Computed values

Q: What does PET-MAD-S 1.6 (machine-learned potential) give for HfSi5C4Ge2 [P3m1] (remark: without LO-TO splitting)?
A: The ω_max(Γ) is 849 cm-1.